DFT results

r²SCAN run on RbLaF4 (space group Pnma) finished: average frequency weighted by the Rb partial VDOS = 94 cm-1, average frequency weighted by the La partial VDOS = 146 cm-1, average frequency weighted by the F partial VDOS = 244 cm-1
r²SCAN run on Y3Pd2Si3 (space group Cmcm) finished: average frequency weighted by the Y partial VDOS = 142 cm-1, average frequency weighted by the Pd partial VDOS = 114 cm-1, average frequency weighted by the Si partial VDOS = 261 cm-1
r²SCAN+rVV10 run on MnTa2S6 (space group C2/m) finished: DOS-weighted average phonon frequency ωav = 243 cm-1, Debye characteristic temperature from the first moment of the phonon spectrum = 467 K, largest gap in the phonon spectrum = 0 cm-1, ZPE = 45.3 meV/atom, cV(298 K) = 0.324 J g⁻¹ K⁻¹
r²SCAN run on PtSn4 (space group Ccce) finished: average frequency weighted by the Pt partial VDOS = 96 cm-1, average frequency weighted by the Sn partial VDOS = 104 cm-1
r²SCAN run on orthorhombic perovskite sodium metatantalate (space group Pnma) finished: average frequency weighted by the Na partial VDOS = 176 cm-1, average frequency weighted by the Ta partial VDOS = 177 cm-1, average frequency weighted by the O partial VDOS = 425 cm-1
r²SCAN run on Cs2ThF6 (space group Immm) finished: average frequency weighted by the Cs partial VDOS = 67 cm-1, average frequency weighted by the Th partial VDOS = 126 cm-1, average frequency weighted by the F partial VDOS = 239 cm-1
r²SCAN+rVV10 run on Zn3TeSe2 (space group Cc) finished: average frequency weighted by the Zn partial VDOS = 145 cm-1, average frequency weighted by the Te partial VDOS = 122 cm-1, average frequency weighted by the Se partial VDOS = 160 cm-1
r²SCAN+U run on hexagonal perovskite rubidium nickel trichloride finished: average frequency weighted by the Rb partial VDOS = 55 cm-1, average frequency weighted by the Ni partial VDOS = 170 cm-1, average frequency weighted by the Cl partial VDOS = 166 cm-1
r²SCAN run on MnFe6Ge6 (space group P6/mmm) finished: average frequency weighted by the Mn partial VDOS = 99 cm-1, average frequency weighted by the Fe partial VDOS = 218 cm-1, average frequency weighted by the Ge partial VDOS = 165 cm-1
r²SCAN run on Ca3N2 (space group C2/m) finished: average frequency weighted by the Ca partial VDOS = 210 cm-1, average frequency weighted by the N partial VDOS = 347 cm-1
r²SCAN run on LaRhSbO6 (space group P312) finished: DOS-weighted average phonon frequency ωav = 359 cm-1, Debye characteristic temperature from the first moment of the phonon spectrum = 689 K, largest gap in the phonon spectrum = 112 cm-1, ZPE = 66.8 meV/atom, cV(298 K) = 0.371 J g⁻¹ K⁻¹
r²SCAN+rVV10 run on WMoSe3S (space group P3m1) finished: average frequency weighted by the W partial VDOS = 167 cm-1, average frequency weighted by the Mo partial VDOS = 237 cm-1, average frequency weighted by the Se partial VDOS = 197 cm-1, average frequency weighted by the S partial VDOS = 324 cm-1
r²SCAN run on HfTi2N (space group Cmmm) finished: average frequency weighted by the Hf partial VDOS = 123 cm-1, average frequency weighted by the Ti partial VDOS = 270 cm-1, average frequency weighted by the N partial VDOS = 525 cm-1
r²SCAN+rVV10 run on CsAs4O6I (space group P6/mmm) finished: average frequency weighted by the Cs partial VDOS = 64 cm-1, average frequency weighted by the As partial VDOS = 224 cm-1, average frequency weighted by the O partial VDOS = 442 cm-1, average frequency weighted by the I partial VDOS = 64 cm-1
r²SCAN run on LaNi2In (space group Pmma) finished: average frequency weighted by the La partial VDOS = 99 cm-1, average frequency weighted by the Ni partial VDOS = 151 cm-1, average frequency weighted by the In partial VDOS = 111 cm-1
r²SCAN run on delafossite EuCuO2 finished: average frequency weighted by the Eu partial VDOS = 128 cm-1, average frequency weighted by the Cu partial VDOS = 161 cm-1, average frequency weighted by the O partial VDOS = 403 cm-1
r²SCAN run on SrCu2(TeO3)2Cl2 (space group P21) finished: average frequency weighted by the Sr partial VDOS = 116 cm-1, average frequency weighted by the Cu partial VDOS = 198 cm-1, average frequency weighted by the Te partial VDOS = 180 cm-1, average frequency weighted by the Cl partial VDOS = 144 cm-1, average frequency weighted by the O partial VDOS = 431 cm-1
r²SCAN run on Mg2ZnSe2S (space group Cmc21) finished: average frequency weighted by the Mg partial VDOS = 250 cm-1, average frequency weighted by the Zn partial VDOS = 143 cm-1, average frequency weighted by the Se partial VDOS = 141 cm-1, average frequency weighted by the S partial VDOS = 251 cm-1
r²SCAN+rVV10 run on SnH5C2PO3 (space group Cc) finished: average frequency weighted by the Sn partial VDOS = 124 cm-1, average frequency weighted by the H partial VDOS = 1631 cm-1, average frequency weighted by the C partial VDOS = 738 cm-1, average frequency weighted by the P partial VDOS = 607 cm-1, average frequency weighted by the O partial VDOS = 480 cm-1
r²SCAN+U run on VSF3 (space group P21/c) finished: average frequency weighted by the V partial VDOS = 289 cm-1, average frequency weighted by the S partial VDOS = 255 cm-1, average frequency weighted by the F partial VDOS = 288 cm-1
r²SCAN run on RbClO4 (space group Pnma) finished: average frequency weighted by the Rb partial VDOS = 74 cm-1, average frequency weighted by the Cl partial VDOS = 648 cm-1, average frequency weighted by the O partial VDOS = 473 cm-1
r²SCAN run on PrBi2O4Br (space group P4/mmm) finished: average frequency weighted by the Pr partial VDOS = 143 cm-1, average frequency weighted by the Bi partial VDOS = 108 cm-1, average frequency weighted by the O partial VDOS = 375 cm-1, average frequency weighted by the Br partial VDOS = 78 cm-1
r²SCAN run on Ba2SiO2S2 (space group P21/m) finished: average frequency weighted by the Ba partial VDOS = 92 cm-1, average frequency weighted by the Si partial VDOS = 492 cm-1, average frequency weighted by the O partial VDOS = 411 cm-1, average frequency weighted by the S partial VDOS = 228 cm-1
r²SCAN+rVV10 run on Mo2SeS3 (space group P3m1) finished: average frequency weighted by the Mo partial VDOS = 243 cm-1, average frequency weighted by the Se partial VDOS = 196 cm-1, average frequency weighted by the S partial VDOS = 317 cm-1
r²SCAN+rVV10 run on Tb7MnI12 (space group R-3) finished: average frequency weighted by the Tb partial VDOS = 99 cm-1, average frequency weighted by the Mn partial VDOS = 201 cm-1, average frequency weighted by the I partial VDOS = 79 cm-1
r²SCAN run on Mg4As2O (space group I4/mmm) finished: average frequency weighted by the Mg partial VDOS = 234 cm-1, average frequency weighted by the As partial VDOS = 150 cm-1, average frequency weighted by the O partial VDOS = 375 cm-1
r²SCAN run on YHSe (space group P-6m2) finished: average frequency weighted by the Y partial VDOS = 164 cm-1, average frequency weighted by the H partial VDOS = 1001 cm-1, average frequency weighted by the Se partial VDOS = 155 cm-1
r²SCAN+U run on NiV2Te2O10 (space group P-1) finished: average frequency weighted by the Ni partial VDOS = 204 cm-1, average frequency weighted by the V partial VDOS = 362 cm-1, average frequency weighted by the Te partial VDOS = 179 cm-1, average frequency weighted by the O partial VDOS = 445 cm-1
r²SCAN run on Dy2O2S (dysprosium oxysulfide) (space group P-3m1) finished: average frequency weighted by the Dy partial VDOS = 140 cm-1, average frequency weighted by the O partial VDOS = 424 cm-1, average frequency weighted by the S partial VDOS = 247 cm-1
r²SCAN run on Ag2ZrTeO6 (space group R-3) finished: average frequency weighted by the Ag partial VDOS = 92 cm-1, average frequency weighted by the Zr partial VDOS = 209 cm-1, average frequency weighted by the Te partial VDOS = 259 cm-1, average frequency weighted by the O partial VDOS = 413 cm-1
r²SCAN+U run on kagome-staircase nickel orthovanadate finished: average frequency weighted by the Ni partial VDOS = 220 cm-1, average frequency weighted by the V partial VDOS = 411 cm-1, average frequency weighted by the O partial VDOS = 455 cm-1
r²SCAN+U run on K2MnV2O7 (space group P-421m) finished: average frequency weighted by the K partial VDOS = 115 cm-1, average frequency weighted by the Mn partial VDOS = 193 cm-1, average frequency weighted by the V partial VDOS = 410 cm-1, average frequency weighted by the O partial VDOS = 415 cm-1